Simulation summary

With PBEsol, we obtain for YSc$_{2}$SiC (No. 123) a volume of the unit cell of 91.91 Å³, a number of formula units Z of 1 and a volume per atom of 18.38 Å³. With PBE+D3(BJ), we obtain for antimony tritelluride (Sb$_{2}$Te$_{3}$) (No. 166) a unit cell volume (hexagonal axes) of 468.4 Å³ and a number of formula units Z of 3. Calculations on L12 VPd$_{3}$ with r²SCAN yield a volume of the conventional unit cell (Z = 1) of 58.24 Å³ and a volume per atom of 14.56 Å³. With r²SCAN, we obtain for LaLuCu$_{2}$ (No. 225) a cell volume V (Z = 4) of 348.3 Å³.